## CdTe(111)B/TiS2(0001) interface
r2SCAN+rVV10 with HSE06 band edges results
valence band discontinuity ΔE_v (positive if higher in CdTe): 0.31 eV
conduction band discontinuity ΔE_c (positive if higher in CdTe): 0.99 eV

## Ba2CuSn2F14 in C2/c
r2SCAN results
size of the spin moment per copper atom with spin-orbit interaction included: 0.74 μ_B
net spin magnetic moment including spin–orbit interaction: 1.00 μB per formula unit

## LiK5Br6 in C2/m
r2SCAN+rVV10 results
electron occupation of the 3p subshell per potassium atom: 6.0
occupied K 3p band center relative to the valence band maximum: -11.49 eV
electron occupation of the 4p subshell per bromine atom: 5.8
occupied Br 4p band center relative to the valence band maximum: -0.61 eV

## Al2CoY in Cmcm, uniaxially strained by +0.5% along [100]
PBEsol results
wavenumber of the lowest-lying optical phonon at the Brillouin zone centre (negative if imaginary): 119.5 cm-1

## ZnPd2NiSc4 in R-3m
r2SCAN results
volume per atom: 17.5 Å³/atom

## FeSeS(101) surface in Pmn21, top layer S, then Fe, from the bulk band edges
r2SCAN results
surface electron affinity (EA): 4.09 eV

## Ti2MgO5 in C2/c
r2SCAN results
electric field gradient V_zz at Mg: -0.83 ×10²¹ V/m²
EFG asymmetry parameter η at the Mg site: 0.32
magnitude of e²qQ/h at the Mg site: 4.01 MHz
highest pure quadrupole resonance frequency of magnesium: 1.18 MHz
electric field gradient V_zz at Ti: 1.79 ×10²¹ V/m²
EFG asymmetry parameter η at the Ti site: 0.34

## Pt2Pd2Rh in C2/m
r2SCAN results
DOS at the Fermi level (SOC included): 1.24 per eV per atom

## IrPdB in Fdd2
r2SCAN results
average imaginary part of the interband relative permittivity (800–2500 nm): 48

## AuSb2P in Pmm2
r2SCAN results
width of the hyperbolic region: 0.00 eV
average imaginary part of the interband relative permittivity (800–2500 nm): 49

## B4 MgSe
r2SCAN+rVV10 results
average on-site IFC (Mg): 99 N/m
average on-site IFC (Se): 113 N/m

## TiCuP2 in P4/nmm, in the CuZrP2 lattice
PBEsol results
electron-phonon resistivity at 300 K: 39.7 μΩ·cm

## C5H8O5Zn(100) surface in P21/c, top layer H, then H, from the bulk band edges
HSE06 results
surface electron affinity (EA): 1.00 eV

## Ho2ZnS4 in Pnma
r2SCAN shifted to the HSE06 gap results
long-wavelength limit of the optical refractive index n_∞: 2.32
optical dielectric constant: 5.40
n(589 nm): 2.44
optical anisotropy Δn in the long-wavelength limit: 0.013
Δn(589 nm): 0.017
V-number: 16

## HgAg2Rb2Cl6 in R-3m
r2SCAN+rVV10 results
E_f: -1.23 eV atom⁻¹

## HfRb2ClBr5 in I4mm, Te-for-Br substitution (Te_Br) (5-fold site), on 1 of 20 sublattice sites
PBEsol results
M_tot per cell: 1 μ_B
maximum spin magnetic moment on a single atom: 0.482 μ_B

## Ti3Mo2Pt in Cmmm, (010) surface, 6.6 Å film
r2SCAN results
DOS within ~0.2 eV of E_F: 1.083 states/eV per atom

## euclase (BeAlSiO5H), electron carriers
r2SCAN with spin–orbit coupling results
(PF/τ)_max (300 K): 2.8 ×10¹⁰ W/(m K² s)
(PF/τ)_max (600 K): 8.2 ×10¹⁰ W/(m K² s)
(PF/τ)_max (900 K): 15 ×10¹⁰ W/(m K² s)

## zincite (ZnO)
r2SCAN results
static relative permittivity: 9.1
measured: static permittivity = 9 (wurtzite)

## Al2Au3Pd3 in P-62m
r2SCAN results
reflectivity (450 nm): 46 %
reflectivity (550 nm): 47 %
reflectivity (633 nm): 59 %
reflectivity (650 nm): 63 %

## Al4Ta2Zr in I4/mmm, neutral vacant Ta site (Va_Ta), cell size N_atoms = 28
HSE06 results
DOS within ~0.4 eV of E_F: 0.373 states/eV per atom

## SnGe4Si7 in P3m1
PBEsol results
single-crystal elastic constant C44: 43.91 GPa
Hill-averaged Poisson ratio: 0.256
empirical Vickers hardness estimate: 6.885 GPa
longitudinal wave speed c_L in a polycrystal: 6.026 km s⁻¹
polycrystalline transverse sound velocity: 3.451 km s⁻¹
Debye characteristic temperature from elastic data: 408.0 K

## Nb4Ti2Ba7O21 in R-3m, evaluated at temperature T = 300 K
r2SCAN results
median phonon MFP for thermal transport: 28 nm
median speed of heat-carrying phonons: 2.7 km s⁻¹
median lifetime of heat-carrying phonons: 8.0 ps

## RhNiRbCl6 in P312
HSE06 results
calculated smallest valence-to-conduction band separation at the same k-point: 3.63 eV

## UIrB3 in P63/mmc
r2SCAN results
unscreened intraband plasma energy: 3.08 eV
lowest unscreened intraband plasma energy over electric-field directions: 2.90 eV
lowest plasmon energy ħω_pl: 19.43 eV
fraction of incident sunlight absorbed by an opaque specimen: 49 %
visible light transmittance of a 10 nm film: 20 %
width of the hyperbolic region: 0.00 eV

## KB3S5 in P1, uniaxially strained by +2.4% along [010]
r2SCAN results
wavenumber of the lowest-lying optical phonon at the Brillouin zone centre (negative if imaginary): 69.15 cm-1

## AgBa in Pnma
r2SCAN results
remark: without LO-TO splitting
highest optical phonon frequency at Γ: 94 cm-1

## SiSe2 in I-42d, B on Si's site
r2SCAN+rVV10 with HSE06 band edges results
remark: further charges may be stable
ZPL of the conduction-band-to-defect transition (initial charge state 0): 2.42 eV
Franck–Condon relaxation energy on electron trapping by the 0 charge state: 0.50 eV
mean energy of the phonons coupled to electron capture by a center of charge 0: 36 meV
lower bound on the Huang–Rhys factor S for electron capture in charge state 0: 13.7
classical CC-diagram barrier to nonradiative electron trapping by a defect of charge 0: 1.84 eV
PL peak position for radiative electron capture by the 0 charge state: 1.92 eV

## Nb3Ta2CN4 in P3m1
LDA results
volume per atom: 10.6 Å³/atom

## IrSb2 in P21/c, (100) surface, ending in Sb over Ir, from the bulk band edges
HSE06 results
surface electron affinity (EA): 4.08 eV

## Cd2Si2AsP3 in C2, vacant Si site (Va_Si)
r2SCAN with HSE06 band edges results
remark: further charges may be stable
unpaired electron count at charge +2: 0.00
unpaired electron count at charge +1: 1
unpaired electron count at charge 0: 0.00
unpaired electron count at charge -2: 0.00
unpaired electron count at charge -3: 1
unpaired electron count at charge -4: 0.00

## TiTe3 in P21/m
r2SCAN+D3(BJ) results
DOS within ~0.4 eV of E_F: 0.336 states/eV per atom
maximum zone-centre vibrational frequency of the computational cell: 257.6 cm-1